Computed values

formula	symmetry	functional	result
NaGeP	P3m1	MS2	unit cell volume (3 atoms) 64.84 Å³
GaCd2Au	R3m	PET-OMAD-S (machine-learned potential)	unit-cell volume (hexagonal axes) 253.8 Å³; number of formula units Z 3; volume per atom 21.15 Å³
Sn2AuSr	Cmcm	DFT-PBEsol	cell volume V 431.2 Å³; number of atoms in the cell 16
Bi2HgLa	P4/mmm	r²SCAN+rVV10	cell volume 116.0 Å³; number of formula units Z 1